DFT results

We ran PET-OMAD-S (machine-learned potential) on CaMg2S3 in C2/m and found that its cell volume V (12 atoms) is 227.2 Å³ and its volume per atom is 18.93 Å³.
We ran r²SCAN on Sc3PtGa2Al3 in P-62m and found that its volume of the unit cell is 158.6 Å³ and its number of formula units Z is 1.
We ran r²SCAN on tetragonal HfTiMn₂Cu₈Ga₄ in #139 and found that its unit cell volume is 432.0 Å³ and its number of formula units Z is 2.
We ran LDA on trigonal Ge₃SiC₂ in #156 and found that its volume of the unit cell is 89.57 Å³, its number of atoms in the cell is 6 and its volume per atom is 14.93 Å³.
When hexagonal Cd₄ZnGaN₂ in #187 is calculated with GGA-PBEsol, the volume of the unit cell (Z = 1) is 132.7 Å³ and the volume per atom is 16.58 Å³.
We ran HSE on Ba2MoO5 in P1 and found that its unit cell volume is 627.8 Å³ and its number of atoms in the cell is 32.
We ran AM05 on tetragonal Na₄OI₂ in #139 and found that its volume of the unit cell (Z = 2) is 355.0 Å³.
When trigonal Ta₂WMoSe₈ in #156 is calculated with PBE+D3(BJ), the volume of the unit cell (12 atoms) is 246.5 Å³.
When monoclinic Cs₃Ag₂AuCl₆ in #12 is calculated with r²SCAN, the unit cell volume is 1180 Å³ and the number of formula units Z is 2.
When monoclinic CoAu₅Sn₂ in #6 is calculated with PET-OMat-S (machine-learned potential), the cell volume V (Z = 1) is 156.3 Å³ and the volume per atom is 19.53 Å³.
When In3Al2P2Sb3 in R3m is calculated with LDA, the unit cell volume (hexagonal axes) is 840.0 Å³ and the number of formula units Z is 3.
When Cd4SSe3 in P4/mmm is calculated with rev-vdW-DF2, the unit cell volume is 178.2 Å³, the number of formula units Z is 1 and the volume per atom is 22.28 Å³.
We ran MACE-MPA-0 (machine-learned potential) on tetragonal WTaNb₂C₄ in #123 and found that its unit-cell volume is 88.96 Å³ and its number of formula units Z is 1.
We ran RPBE on TiVCu2 in Pmm2 and found that its volume of the conventional unit cell is 56.13 Å³, its number of atoms in the cell is 4 and its volume per atom is 14.03 Å³.
When hexagonal MoClI₃ in #186 is calculated with r2SCAN+D3(BJ), the cell volume is 412.4 Å³ and the number of atoms in the cell is 10.
When triclinic TaNbO₅ in #1 is calculated with r²SCAN, the cell volume (Z = 3) is 269.7 Å³ and the volume per atom is 12.84 Å³.
When ZrAlB4 in Pmmm is calculated with PET-OMat-S (machine-learned potential), the volume of the unit cell is 56.84 Å³, the number of atoms in the cell is 6 and the volume per atom is 9.474 Å³.
We ran GGA-PBEsol on monoclinic Ca₃Y₃As₂PS₃ in #8 and found that its unit-cell volume (Z = 2) is 553.6 Å³.
We ran r²SCAN on orthorhombic SnGeSi in #44 and found that its cell volume is 306.8 Å³ and its number of formula units Z is 4.
When cubic Ru₃Ge in #225 is calculated with SCAN+rVV10 (remark: doubtful), the volume of the conventional unit cell (16 atoms) is 221.2 Å³.
We ran r2SCAN+rVV10 on C2H8AsNO6 in P21/c and found that its cell volume V is 631.4 Å³ and its number of atoms in the cell is 72.
When hexagonal NaHgP in #186 is calculated with r2SCAN+D3(BJ), the cell volume (6 atoms) is 148.9 Å³.
We ran r²SCAN on tetragonal Hf₂Cu₂GeSiSb₂ in #115 and found that its conventional cell volume is 146.4 Å³ and its number of atoms in the cell is 8.
When KHCl2 in R-3m is calculated with BEEF-vdW, the volume of the unit cell (hexagonal axes) is 384.5 Å³ and the number of atoms in the cell is 12.